Ag3C6LiNa2 (R32) by DFT (r2SCAN) → me* 0.41 m0
Br2I2OW (P1) by r2SCAN+rVV10 → me* 0.49 m0
Tl3Tm3US8 (R-3m) by r2SCAN+rVV10 → me* 3.80 m0
C14H18O12S2Zn (P-1) by r2SCAN+rVV10 → me* 4.30 m0
AgIO2Sr2 (R-3m) by SCAN (remark: doubtful) → me* 0.60 m0
CdF6GaLi (P-31c) by DFT (r2SCAN) → me* 0.54 m0
C4H8N10O8 (P-1), at 1 GPa by rVV10 (remark: doubtful) → me* 4.23 m0
BeCd2Mg2Se5 (Imm2) by hybrid DFT (HSE06) → me* 0.18 m0